{"formula": "Ag₃P₂O₈", "sg": "P2₁/c, no. 14", "xc": "r²SCAN shifted to the HSE06 gap", "refractive index at 589 nm for light polarized along b": 3.35, "refractive index at 589 nm for light polarized at 15° to a": 3.27, "refractive index at 589 nm at 21° to the c axis": 3.17}
{"formula": "lanthanum fluorosulfide", "sg": "P6₃/mmc, no. 194", "xc": "r2SCAN", "ΔH_f [eV per atom]": -3.4}
{"formula": "PbGe₃Si₂N₈", "sg": "R3m, no. 160", "xc": "PBEsol", "C33 [GPa]": 469.0, "C44 [GPa]": 113.7, "Poisson's ratio (Hill)": 0.256, "longitudinal wave velocity of the polycrystalline aggregate [km s⁻¹]": 7.652, "transverse sound velocity v_t of the polycrystalline aggregate [km s⁻¹]": 4.384, "elastic Debye temperature θ_D [K]": 668.2}
{"formula": "V₂SnTe₄", "sg": "C2/m, no. 12", "xc": "PBEsol+DMFT", "computed electronic band gap [eV]": 0.0}